Within r2SCAN, Mg5ZnIn6 (Immm) is found to have a volume of the conventional unit cell of 533.5 Å³ and a number of atoms in the cell of 24.

Within PBE, rock-salt sodium chloride (Fm-3m) is found to have a volume of the conventional unit cell (Z = 4) of 185.0 Å³.

Sc2Ni12Ge7 (P-6) was studied in r2SCAN, where its volume of the conventional unit cell (Z = 1) equals 272.8 Å³.

Within PBEsol, MoBO3 (R-3c) is found to have a volume of the conventional unit cell (hexagonal axes, Z = 6) of 293.7 Å³ and a volume per atom of 9.790 Å³.

Zr6PtO (P-1) was studied in r2SCAN, where its volume of the conventional unit cell (8 atoms) equals 155.0 Å³.

Within r2SCAN, SrCaH2 (R-3m) is found to have a volume of the conventional unit cell (hexagonal axes) of 249.0 Å³ and a number of formula units Z of 3.

Within PBE, tantalum pentoxide (Pmmn) is found to have a volume of the conventional unit cell (14 atoms) of 197.9 Å³.

Within LDA, B2Si3GeP2 (C2) is found to have a volume of the conventional unit cell of 241.4 Å³ and a number of formula units Z of 2.

Within MACE-MPA-0 (machine-learned potential), TaMo2CrN4 (P-6m2) is found to have a volume of the conventional unit cell of 79.58 Å³ and a number of formula units Z of 1.

Within r2SCAN, Mg2IrO4 (I4/mmm) is found to have a volume of the conventional unit cell of 144.9 Å³ and a number of formula units Z of 2.

Within SevenNet-l3i5 (machine-learned potential), AlGaGe2O7 (Cc) is found to have a volume of the conventional unit cell of 538.5 Å³, a number of formula units Z of 4 and a volume per atom of 12.24 Å³.

NaSrAsO4 (P61) was studied in r2SCAN, where its volume of the conventional unit cell equals 630.4 Å³ and its number of atoms in the cell equals 42.

Within rVV10, SnZnSe2 (P63mc) is found to have a volume of the conventional unit cell (8 atoms) of 230.2 Å³ and a volume per atom of 28.78 Å³.

Within r2SCAN, InNbS2 (P-6m2) is found to have a volume of the conventional unit cell (4 atoms) of 83.36 Å³.

Ba2Cu2ThSe5 (C2/m) was studied in r²SCAN+rVV10, where its volume of the conventional unit cell equals 526.0 Å³ and its number of formula units Z equals 2.

Mn2Rh9Cu (P4/mmm) was studied in r2SCAN, where its volume of the conventional unit cell (12 atoms) equals 162.7 Å³ and its volume per atom equals 13.56 Å³.

Within r2SCAN, Y2CoRhB4 (P21/m) is found to have a volume of the conventional unit cell (Z = 2) of 191.8 Å³.

Within r2SCAN, Sr3CaCd4P6 (Cm) is found to have a volume of the conventional unit cell of 673.7 Å³ and a number of atoms in the cell of 28.

Within PBEsol, HfZr3O8 (C222) is found to have a volume of the conventional unit cell of 338.5 Å³ and a number of formula units Z of 2.

Within r2SCAN, La2Al2Si (Cmcm) is found to have a volume of the conventional unit cell (20 atoms) of 511.6 Å³.

Within PET-MAD-S 1.6+D3(BJ) (machine-learned potential), LiSbS2 (P-3m1) is found to have a volume of the conventional unit cell (Z = 1) of 80.20 Å³.

Bi2YS4Cl (C2/m) was studied in vdW-DF3-opt1, where its volume of the conventional unit cell equals 381.1 Å³ and its number of formula units Z equals 2.

Within r2SCAN, LaIrP (I41md) is found to have a volume of the conventional unit cell (Z = 4) of 247.8 Å³.

Within WC, Li2TaNbO6 (R3) is found to have a volume of the conventional unit cell (hexagonal axes) of 318.0 Å³ and a number of formula units Z of 3.

carbon dioxide (P42/mnm) was studied in PBEsol+D3, where its volume of the conventional unit cell equals 85.42 Å³ and its number of atoms in the cell equals 6.

Within SevenNet-l3i5 (machine-learned potential), VMoN2 (R-3m) (remark: doubtful: it relaxed to a cell whose proportions differ from the given one's by over 8%) is found to have a volume of the conventional unit cell (hexagonal axes, Z = 3) of 115.2 Å³ and a volume per atom of 9.602 Å³.

Within PET-OMat-S (machine-learned potential), Cd4Zn3S7 (R3m) is found to have a volume of the conventional unit cell (hexagonal axes) of 988.1 Å³, a number of atoms in the cell of 42 and a volume per atom of 23.53 Å³.

CdAs2O6 (P-31m) was studied in RPBE, where its volume of the conventional unit cell (Z = 1) equals 109.6 Å³.

Within r²SCAN+rVV10, orthorhombic strontium zirconate (Pnma) is found to have a volume of the conventional unit cell of 275.4 Å³ and a number of atoms in the cell of 20.

Within PBEsol, HfZr2GeO8 (P-42m) is found to have a volume of the conventional unit cell of 128.0 Å³ and a number of formula units Z of 1.

Within HSE06, MgZnPN3 (Cc) is found to have a volume of the conventional unit cell of 255.4 Å³, a number of atoms in the cell of 24 and a volume per atom of 10.64 Å³.

V3Se4Te2 (P-6m2) was studied in rev-vdW-DF2, where its volume of the conventional unit cell equals 199.6 Å³, its number of atoms in the cell equals 9 and its volume per atom equals 22.18 Å³.